DFT results

[r²SCAN+rVV10] SrZnSnSe4 (space group Ama2, orthorhombic): cell volume V = 782.9 Å³, number of atoms in the cell = 28, volume per atom = 27.96 Å³
[MACE-MPA-0 (machine-learned potential)] RbAg3TeSe (space group P3m1, trigonal): volume of the unit cell = 212.6 Å³, number of atoms in the cell = 6, volume per atom = 35.43 Å³
[r²SCAN+D3(BJ)] YNbSi (space group P4/nmm, tetragonal): unit cell volume (6 atoms) = 122.9 Å³, volume per atom = 20.48 Å³
[PET-OMat-S (machine-learned potential)] AgInSeTe (space group I212121, orthorhombic): unit cell volume (16 atoms) = 510.9 Å³
[DFT (PBE)] NbW2Mo (space group Pm): unit cell volume (4 atoms) = 65.85 Å³, volume per atom = 16.46 Å³
[r²SCAN+rVV10] K3ErCl6 (space group P21/c): cell volume = 1144 Å³, number of atoms in the cell = 40
[PET-OMAD-S (machine-learned potential)] PdNi6AgIn4 (space group Pmm2, orthorhombic): volume of the unit cell = 194.0 Å³, number of atoms in the cell = 12
[r²SCAN+rVV10] Sn5SbTe4 (space group I4/m, tetragonal): cell volume V (Z = 2) = 616.6 Å³, volume per atom = 30.83 Å³
[vdW-DF3-opt2] huebnerite MnWO4: unit cell volume = 135.1 Å³, number of atoms in the cell = 12
[DFT (PBEsol)] CSi3 (space group R3m, rhombohedral): conventional cell volume (hexagonal axes, Z = 3) = 169.8 Å³, volume per atom = 14.15 Å³
[DFT (PBEsol)] YAlO3 perovskite: conventional cell volume = 203.0 Å³, number of formula units Z = 4
[DFT (r2SCAN)] Y4Ru3Ni (space group I4/mmm, tetragonal): volume of the conventional unit cell = 310.8 Å³, number of formula units Z = 2, volume per atom = 19.43 Å³
[DFT (PBE)] Ba3GeS4 (space group Pm-3m, cubic): unit cell volume (Z = 1) = 244.8 Å³
[vdW-DF2] Mg3Cd3Se5Te (space group P3m1, trigonal): cell volume V (12 atoms) = 373.2 Å³
[DFT (PBEsol)] SnIrS (space group P21/c, monoclinic): unit cell volume (12 atoms) = 222.4 Å³, volume per atom = 18.53 Å³
[DFT-LDA] Ta2W3Ru2 (space group R-3m, rhombohedral): unit cell volume (hexagonal axes) = 320.2 Å³, number of formula units Z = 3